Calculated properties

With HSE06 + SOC, we obtain for hole carriers in ZnPSeS₂ (space group C2/m) a maximum power factor divided by relaxation time at 300 K of 14 ×10¹⁰ W/(m K² s), a maximum power factor divided by relaxation time at 600 K of 27 ×10¹⁰ W/(m K² s) and a maximum power factor divided by relaxation time at 900 K of 38 ×10¹⁰ W/(m K² s).

Calculations on hole carriers in SnSrSiS₄ (space group P2₁/m) with HSE06 + SOC yield a maximum power factor divided by relaxation time at 300 K of 8.5 ×10¹⁰ W/(m K² s), a maximum power factor divided by relaxation time at 600 K of 21 ×10¹⁰ W/(m K² s) and a maximum power factor divided by relaxation time at 900 K of 28 ×10¹⁰ W/(m K² s).

Calculations on hole carriers in SnBeSb₂ (space group I4̄2d) with HSE06 + SOC yield a maximum power factor divided by relaxation time at 300 K of 4.4 ×10¹⁰ W/(m K² s), a maximum power factor divided by relaxation time at 600 K of 14 ×10¹⁰ W/(m K² s) and a maximum power factor divided by relaxation time at 900 K of 30 ×10¹⁰ W/(m K² s).

With r2SCAN + SOC, we obtain for hole carriers in Ti₂ZrBa₃O₉ (space group P3̄m1) a maximum power factor divided by relaxation time at 300 K of 35 ×10¹⁰ W/(m K² s), a maximum power factor divided by relaxation time at 600 K of 59 ×10¹⁰ W/(m K² s) and a maximum power factor divided by relaxation time at 900 K of 72 ×10¹⁰ W/(m K² s).

Calculations on n-type carriers in digallium pentatelluride (space group Cc) with HSE06 + SOC yield a maximum power factor divided by relaxation time at 300 K of 15 ×10¹⁰ W/(m K² s), a maximum power factor divided by relaxation time at 600 K of 26 ×10¹⁰ W/(m K² s) and a maximum power factor divided by relaxation time at 900 K of 34 ×10¹⁰ W/(m K² s).

Calculations on n-type carriers in C₁₆H₁₄K₂N₆O₅ (space group C2) with HSE06 + SOC yield a maximum power factor divided by relaxation time at 300 K of 2.9 ×10¹⁰ W/(m K² s), a maximum power factor divided by relaxation time at 600 K of 3.9 ×10¹⁰ W/(m K² s) and a maximum power factor divided by relaxation time at 900 K of 3.9 ×10¹⁰ W/(m K² s).

With r2SCAN + SOC, we obtain for hole carriers in Y₃LaS₆ (space group P2₁/m) a maximum power factor divided by relaxation time at 300 K of 4.2 ×10¹⁰ W/(m K² s), a maximum power factor divided by relaxation time at 600 K of 8.5 ×10¹⁰ W/(m K² s) and a maximum power factor divided by relaxation time at 900 K of 11 ×10¹⁰ W/(m K² s).

Calculations on n-type carriers in kesterite CZTSe with r2SCAN + SOC (remark: The undoped crystal's own electrons and holes change the coefficient by 10 μV/K or more up to 10¹⁸ per cm³ at 300 K, up to 10¹⁹ at 600 K and up to 10¹⁹ at 900 K, and the second set's often at heavier doping and lower temperature too. Those values hang on the gap, and on giving electrons and holes the same relaxation time. r2SCAN usually makes a gap too narrow. HSE06 gives these bands a gap of 0.75 eV) yield a maximum PF/τ at 300 K with a Seebeck coefficient of at least 100 μV/K in magnitude of 0.44 ×10¹⁰ W/(m K² s) and a maximum PF/τ at 600 K with a Seebeck coefficient of at least 100 μV/K in magnitude of 12 ×10¹⁰ W/(m K² s).

With r2SCAN + SOC, we obtain for electrons in epsilon-Bi2O3 (space group Pccn) a maximum PF/τ at 300 K with a Seebeck coefficient of at least 100 μV/K in magnitude of 4.0 ×10¹⁰ W/(m K² s).

With HSE06 + SOC, we obtain for electrons in NaGaGe2O6 (space group C2/c) a maximum power factor divided by relaxation time at 300 K of 2.4 ×10¹⁰ W/(m K² s), a maximum power factor divided by relaxation time at 600 K of 6.7 ×10¹⁰ W/(m K² s) and a maximum power factor divided by relaxation time at 900 K of 12 ×10¹⁰ W/(m K² s).

With HSE06 + SOC, we obtain for hole carriers in MgKP (space group P4/nmm) a maximum power factor divided by relaxation time at 300 K of 24 ×10¹⁰ W/(m K² s), a maximum power factor divided by relaxation time at 600 K of 51 ×10¹⁰ W/(m K² s) and a maximum power factor divided by relaxation time at 900 K of 74 ×10¹⁰ W/(m K² s).

Calculations on holes in IrSiTe (space group P21/c) with r2SCAN + SOC (remark: The undoped crystal's own electrons and holes change the coefficient by 10 μV/K or more up to 10¹⁸ per cm³ at 900 K, and the second set's often at heavier doping and lower temperature too. Those values hang on the gap, and on giving electrons and holes the same relaxation time. r2SCAN usually makes a gap too narrow. HSE06 gives these bands a gap of 1.51 eV) yield a maximum power factor divided by relaxation time at 300 K of 26 ×10¹⁰ W/(m K² s), a maximum power factor divided by relaxation time at 600 K of 60 ×10¹⁰ W/(m K² s) and a maximum power factor divided by relaxation time at 900 K of 83 ×10¹⁰ W/(m K² s).

Calculations on hole carriers in ZnCdSeS (space group R3m) with HSE06 + SOC yield a maximum power factor divided by relaxation time at 300 K of 4.3 ×10¹⁰ W/(m K² s), a maximum power factor divided by relaxation time at 600 K of 16 ×10¹⁰ W/(m K² s) and a maximum power factor divided by relaxation time at 900 K of 31 ×10¹⁰ W/(m K² s).

With HSE06 + SOC, we obtain for hole carriers in Bi₂Sb₂S₃ (space group R3̄m) a maximum power factor divided by relaxation time at 300 K of 13 ×10¹⁰ W/(m K² s), a maximum power factor divided by relaxation time at 600 K of 28 ×10¹⁰ W/(m K² s) and a maximum power factor divided by relaxation time at 900 K of 31 ×10¹⁰ W/(m K² s).

With r2SCAN + SOC, we obtain for n-type carriers in Be₂RbF₅ (space group C2) a maximum power factor divided by relaxation time at 300 K of 3.2 ×10¹⁰ W/(m K² s), a maximum power factor divided by relaxation time at 600 K of 9.0 ×10¹⁰ W/(m K² s) and a maximum power factor divided by relaxation time at 900 K of 16 ×10¹⁰ W/(m K² s).

With r2SCAN + SOC, we obtain for n-type carriers in monocalcium aluminate (space group P2₁/m) a maximum power factor divided by relaxation time at 300 K of 16 ×10¹⁰ W/(m K² s), a maximum power factor divided by relaxation time at 600 K of 34 ×10¹⁰ W/(m K² s) and a maximum power factor divided by relaxation time at 900 K of 52 ×10¹⁰ W/(m K² s).

Calculations on hole carriers in AuAgTe₄ (space group P2/c) with r2SCAN + SOC (remark: The undoped crystal's own electrons and holes change the coefficient by 10 μV/K or more up to 10²⁰ per cm³ at 300 K, up to 10²⁰ at 600 K and up to 10²⁰ at 900 K, and the second set's often at heavier doping and lower temperature too. Those values, of which some even have their sign reversed, hang on the overlap, and on giving electrons and holes the same relaxation time. r2SCAN can close a real gap. HSE06 gives these bands a gap of 0.05 eV) yield a maximum power factor divided by relaxation time at 300 K of 12 ×10¹⁰ W/(m K² s), a maximum power factor divided by relaxation time at 600 K of 31 ×10¹⁰ W/(m K² s) and a maximum power factor divided by relaxation time at 900 K of 55 ×10¹⁰ W/(m K² s).

With r2SCAN + SOC, we obtain for holes in Ba2CaC6O6N6 (space group R-3) (remark: The holes are so heavy that they may hop rather than move in bands, which the calculation assumes) a maximum power factor divided by relaxation time at 300 K of 10 ×10¹⁰ W/(m K² s), a maximum power factor divided by relaxation time at 600 K of 11 ×10¹⁰ W/(m K² s) and a maximum power factor divided by relaxation time at 900 K of 10 ×10¹⁰ W/(m K² s).

Calculations on electrons in BaS2 (space group C2/c) with r2SCAN + SOC yield a maximum power factor divided by relaxation time at 300 K of 73 ×10¹⁰ W/(m K² s), a maximum power factor divided by relaxation time at 600 K of 120 ×10¹⁰ W/(m K² s) and a maximum power factor divided by relaxation time at 900 K of 150 ×10¹⁰ W/(m K² s).

With HSE06 + SOC, we obtain for hole carriers in LaBN₂ (space group P1̄) a maximum power factor divided by relaxation time at 300 K of 11 ×10¹⁰ W/(m K² s), a maximum power factor divided by relaxation time at 600 K of 18 ×10¹⁰ W/(m K² s) and a maximum power factor divided by relaxation time at 900 K of 22 ×10¹⁰ W/(m K² s).

With HSE06 + SOC, we obtain for holes in AgHg2GaS4 (space group I-42m) a maximum power factor divided by relaxation time at 300 K of 15 ×10¹⁰ W/(m K² s), a maximum power factor divided by relaxation time at 600 K of 41 ×10¹⁰ W/(m K² s) and a maximum power factor divided by relaxation time at 900 K of 59 ×10¹⁰ W/(m K² s).

Calculations on holes in PON (space group Cc) with HSE06 + SOC yield a maximum power factor divided by relaxation time at 300 K of 11 ×10¹⁰ W/(m K² s), a maximum power factor divided by relaxation time at 600 K of 32 ×10¹⁰ W/(m K² s) and a maximum power factor divided by relaxation time at 900 K of 49 ×10¹⁰ W/(m K² s).

Calculations on n-type carriers in SnAu₂SrSe₄ (space group I222) with HSE06 + SOC yield a maximum power factor divided by relaxation time at 300 K of 12 ×10¹⁰ W/(m K² s), a maximum power factor divided by relaxation time at 600 K of 23 ×10¹⁰ W/(m K² s) and a maximum power factor divided by relaxation time at 900 K of 28 ×10¹⁰ W/(m K² s).

Calculations on n-type carriers in AlIn₂Sb₃ (space group I4̄m2) with HSE06 + SOC yield a maximum power factor divided by relaxation time at 300 K of 12 ×10¹⁰ W/(m K² s), a maximum power factor divided by relaxation time at 600 K of 32 ×10¹⁰ W/(m K² s) and a maximum power factor divided by relaxation time at 900 K of 60 ×10¹⁰ W/(m K² s).